Simulation summary

| Crystal | Space group | Functional | Depth of the in-gap state of the self-trapped hole [eV] | Energy gain upon hole self-trapping [eV] |
|---|---|---|---|---|
| Al2SnO5 | Cmcm | r2SCAN | 2.74 | 1.10 |
| GaGeO3 | P-31m | r2SCAN | 1.08 | 0.25 |